First-principles data

We ran PET-MAD-S 1.6 (machine-learned potential) on Mg2Zn3S4Se (space group I-4m2) and found that its conventional cell volume (20 atoms) is 428.1 Å³.
We ran PBEsol on SbAl (space group Pmmn) and found that its conventional cell volume is 93.17 Å³ and its number of atoms in the cell is 4.
We ran MACE-MPA-0+D3(BJ) (machine-learned potential) on Ca3MgSi2 (space group Pn-3m) and found that its unit cell volume is 325.5 Å³ and its number of atoms in the cell is 12.
When Si3SnC2 (space group P321) is calculated with r2SCAN, the unit cell volume (12 atoms) is 175.8 Å³.
We ran r2SCAN+rVV10 on Cs2NiCl6 (space group Fm-3m) and found that its volume of the unit cell is 1013 Å³ and its number of formula units Z is 4.
We ran PET-MAD-S 1.6 (machine-learned potential) on GaAl2N3 (space group Imm2) and found that its volume of the conventional unit cell is 129.0 Å³ and its number of atoms in the cell is 12.
We ran r2SCAN on CuAgZnSnS4 (space group I-4) and found that its volume of the unit cell (16 atoms) is 340.9 Å³.
We ran r2SCAN on Ag2Ru2O7 (space group Imma) and found that its unit cell volume is 513.5 Å³, its number of atoms in the cell is 44 and its volume per atom is 11.67 Å³.
We ran r2SCANh on BaGaN (space group Cmcm) and found that its unit cell volume is 271.8 Å³ and its number of formula units Z is 4.
We ran HSEsol on Ni2Rh2Pd (space group Immm) and found that its conventional cell volume (Z = 2) is 129.0 Å³ and its volume per atom is 12.90 Å³.
When MnNiP2 (space group P-3m1) is calculated with PBE, the conventional cell volume is 50.78 Å³ and the number of atoms in the cell is 4.
We ran r2SCAN on Sn3SiO8 (space group Immm) and found that its unit cell volume is 263.3 Å³ and its number of formula units Z is 2.
When Y2AuAl (space group Fm-3m) is calculated with r2SCAN, the unit-cell volume is 379.7 Å³ and the number of atoms in the cell is 16.
We ran PBEsol on SrMg2Cd2 (space group I4/mmm) and found that its unit-cell volume is 265.4 Å³, its number of formula units Z is 2 and its volume per atom is 26.54 Å³.
When Ca2Rh2Ga3 (space group C2/m) is calculated with r2SCAN, the unit cell volume is 271.7 Å³, the number of atoms in the cell is 14 and the volume per atom is 19.41 Å³.
When HfMnSb (space group Pnma) is calculated with r2SCAN, the unit-cell volume (Z = 4) is 229.0 Å³ and the volume per atom is 19.08 Å³.